When ZnSnF6 (R-3, rhombohedral) (under biaxial strain of +3% in the (0001) plane, other dimensions fixed) is calculated with r2SCAN meta-GGA, the energy relative to the unstrained cell is 2.738 meV/atom and the mean in-plane stress, positive in tension is 0.989 GPa.
When Zr2As (I4/mmm, tetragonal) (+1% [001] uniaxial strain) is calculated with PET-OMAD-S (machine-learned potential), the energy relative to the unstrained cell is 1.231 meV/atom and the uniaxial stress, positive in tension is 1.952 GPa.
When SnS2 (Fd-3m) (-3.6% uniaxial strain along [001]) is calculated with GGA-PBEsol, the energy relative to the unstrained cell is 4.542 meV/atom and the uniaxial stress, positive in tension is -1.684 GPa.
We ran GGA-PBEsol on rock-salt MgSe (Fm-3m, cubic) (-4.5% [111] uniaxial strain) and found that its energy relative to the unstrained cell is 13.84 meV/atom and its uniaxial stress, positive in tension is -4.759 GPa.
We ran Tersoff (force field) on GaAs (P42/mnm) (+2.4% biaxial strain in the (001) plane) and found that its energy relative to the unstrained cell is 6.306 meV/atom and its mean in-plane stress, positive in tension is 1.831 GPa.
When Mg2Si (Fm-3m) (+2.4% uniaxial strain along [111]) is calculated with GGA-PBEsol, the energy relative to the unstrained cell is 3.737 meV/atom and the uniaxial stress, positive in tension is 2.461 GPa.
When LaIr2B2N (I4/mmm, tetragonal) (+1.6% [001] uniaxial strain) is calculated with SevenNet-0 (machine-learned potential), the energy relative to the unstrained cell is 1.961 meV/atom and the uniaxial stress, positive in tension is 3.010 GPa.
When LaBiAl2O6 (Imm2) (+3% uniaxial strain along [100]) is calculated with GGA-PBEsol, the energy relative to the unstrained cell is 8.839 meV/atom and the uniaxial stress, positive in tension is 8.559 GPa.
We ran PET-OMat-S (machine-learned potential) on Ni2Al3 (I4/mmm) (-2.4% uniaxial strain along [100]) and found that its energy relative to the unstrained cell is 1.018 meV/atom and its uniaxial stress, positive in tension is -1.093 GPa.
We ran PET-OMat-S (machine-learned potential) on W4IrPt3 (Fmm2, orthorhombic) (-1.6% [010] uniaxial strain) and found that its energy relative to the unstrained cell is 6.155 meV/atom and its uniaxial stress, positive in tension is -8.013 GPa.
When Hg5ZnS2Te4 (P3m1) (+2% uniaxial strain along [1-100], other dimensions held) is calculated with SOGGA, the energy relative to the unstrained cell is 2.442 meV/atom and the uniaxial stress, positive in tension is 1.368 GPa.
When Ta3Nb4 (I4/mmm, tetragonal) (under biaxial strain of +1.5% in the (110) plane, other dimensions fixed) is calculated with PET-OMat-S (machine-learned potential), the energy relative to the unstrained cell is 8.750 meV/atom and the mean in-plane stress, positive in tension is 5.009 GPa.
We ran r2SCAN meta-GGA on KRb3Pd2H4 (Amm2) (-0.8% uniaxial strain along [010]) and found that its energy relative to the unstrained cell is 0.163 meV/atom and its uniaxial stress, positive in tension is -0.287 GPa.
We ran EAM (force field) on CoPt2Cu3 (Pmmm) (+1.5% biaxial strain in the (001) plane) and found that its energy relative to the unstrained cell is 4.120 meV/atom and its mean in-plane stress, positive in tension is 3.571 GPa.
We ran PET-MAD-S 1.6+D3(BJ) (machine-learned potential) on ordered GaTe0.375Se0.625 (P3m1, trigonal) (ε_biax = +4.5% in the (0001) plane) and found that its energy relative to the unstrained cell is 31.69 meV/atom and its mean in-plane stress, positive in tension is 3.961 GPa.
When ordered In0.25Al0.25Ga0.5Te0.25Se0.75 (Cm, monoclinic) (under biaxial strain of +1.6% in the (100) plane, other dimensions fixed) is calculated with rVV10, the energy relative to the unstrained cell is 3.913 meV/atom and the mean in-plane stress, positive in tension is 1.320 GPa.
When B3N2P (Imm2, orthorhombic) (under biaxial strain of +3.6% in the (100) plane, other dimensions fixed) is calculated with BLYP, the energy relative to the unstrained cell is 40.82 meV/atom and the mean in-plane stress, positive in tension is 20.64 GPa.
When Ga2AlN3 (P3m1, trigonal) (ε_biax = +1% in the (0001) plane) is calculated with GGA-PBEsol, the energy relative to the unstrained cell is 2.649 meV/atom and the mean in-plane stress, positive in tension is 4.188 GPa.
We ran PET-OMat-S (machine-learned potential) on Al3P2As (I-4m2, tetragonal) (under biaxial strain of +1% in the (110) plane, other dimensions fixed) and found that its energy relative to the unstrained cell is 2.298 meV/atom and its mean in-plane stress, positive in tension is 1.663 GPa.
When SrMgS2O8 (R-3, rhombohedral) (ε_biax = +1.5% in the (0001) plane) is calculated with vdW-DF3-opt1, the energy relative to the unstrained cell is 2.017 meV/atom and the mean in-plane stress, positive in tension is 1.998 GPa.
We ran GGA-PBEsol on 2H-Ge (ε_biax = +1.6% in the (0001) plane) and found that its energy relative to the unstrained cell is 5.619 meV/atom and its mean in-plane stress, positive in tension is 2.345 GPa.
We ran PET-OMAD-S (machine-learned potential) on Tl2PdF3Br (Amm2, orthorhombic) (shear strain of +2.25% between the [001] and [100] directions) and found that its energy relative to the unstrained cell is 0.229 meV/atom and its shear stress is 0.153 GPa.
We ran SevenNet-0 (machine-learned potential) on Ga2CrTeO8 (Cmmm) (+2.4% biaxial strain in the (001) plane) and found that its energy relative to the unstrained cell is 8.838 meV/atom and its mean in-plane stress, positive in tension is 5.168 GPa.
We ran HSEsol on AgCu8 (I4/mmm, tetragonal) (ε_biax = +1.6% in the (001) plane) (remark: doubtful) and found that its energy relative to the unstrained cell is 1.829 meV/atom.
We ran GGA-PBEsol on Hf3NbO8 (P-4m2, tetragonal) (ε_biax = -1.5% in the (001) plane) and found that its energy relative to the unstrained cell is 9.708 meV/atom and its mean in-plane stress, positive in tension is -9.639 GPa.
We ran MACE-MPA-0 (machine-learned potential) on MgGaF5 (C2/c) (-3.6% biaxial strain in the (100) plane, other dimensions held) and found that its energy relative to the unstrained cell is 19.53 meV/atom and its mean in-plane stress, positive in tension is -7.764 GPa.
When YGe2TaO8 (I-4m2, tetragonal) (+4.5% [001] uniaxial strain) is calculated with LAK, the energy relative to the unstrained cell is 24.62 meV/atom and the uniaxial stress, positive in tension is 14.50 GPa.
When Mg3BN3 (P4/mmm) (+2% biaxial strain in the (001) plane, other dimensions held) is calculated with MACE-MPA-0 (machine-learned potential), the energy relative to the unstrained cell is 5.877 meV/atom and the mean in-plane stress, positive in tension is 4.208 GPa.
When body-centered cubic Mo (under biaxial strain of +1.6% in the (110) plane, other dimensions fixed) is calculated with MEAM (force field), the energy relative to the unstrained cell is 14.60 meV/atom and the mean in-plane stress, positive in tension is 9.020 GPa.
We ran PET-OMat-S (machine-learned potential) on Mn2Fe3Co2Pt (C2/m, monoclinic) (+2.4% [001] uniaxial strain) and found that its energy relative to the unstrained cell is 2.293 meV/atom and its uniaxial stress, positive in tension is 2.412 GPa.
When AlB2P2As (I-4m2, tetragonal) (ε_biax = +2% in the (001) plane) is calculated with SCAN, the energy relative to the unstrained cell is 9.078 meV/atom and the mean in-plane stress, positive in tension is 4.757 GPa.
When Li3UO4 (I4/mmm) (+3% uniaxial strain along [100]) is calculated with PET-OMat-S (machine-learned potential), the energy relative to the unstrained cell is 4.937 meV/atom and the uniaxial stress, positive in tension is 4.795 GPa.